HSE06 predicts that BeSiO3 (R-3c) has a net magnetic moment μ of 0.0 μB/atom.
r²SCAN predicts that intermetallic Fe4RhAu (F-43m) has a DOS(EF) (with SOC) of 0.53 per eV per atom.
PBEsol predicts that Cu2Ge (copper germanide) (P4/nmm) has a DOS near EF (about ±0.2 eV) of 0.336 states/eV per atom and an energy relative to the Fm-3m phase of -112.0 meV/atom.
r²SCAN predicts that Li8N2Te (I41md) has a high-frequency dielectric constant of 5.48, an ionic dielectric constant of 9.60, a refractive index of 2.34, a birefringence of 0.006, a R (below Eg) of 0.161 and an αe of 18.7 Å³ per formula unit.
r²SCAN predicts that SrTiGe3 (strontium titanium germanide) (P63/mmc) has a ΔEf of -0.5 eV per atom.
r2SCAN + SOC gives LiSr2Nb3O10 (lithium strontium niobium oxide) (C2) a valence-band spin splitting Δv of 2 meV, a magnitude of the conduction-band spin splitting of 0.00 meV and a spin-splitting coefficient αCB of 0.08 eV Å.
r2SCAN+rVV10 shifted to the HSE06 gap gives Rb2MgThSe4 (rubidium magnesium thorium selenide) (P2/m) a theoretical absorption onset energy minus bandgap of 0.58 eV, a photon energy hν at the 10 per micron onset of direct absorption of 3.58 eV, an α_dir(589 nm) of 0.00 per μm and a maximum theoretical PV efficiency for a 0.5-micrometer-thick absorber (direct absorption only) of 3.0 %.
r²SCAN gives Sr2Cu2Zn15 (R-3m) a Sr-4d N(EF) per eV per Sr atom of 0.82, a Cu-3d N(EF) per eV per Cu atom of 0.085 and a Zn-3d N(EF) per eV per Zn atom of 0.008.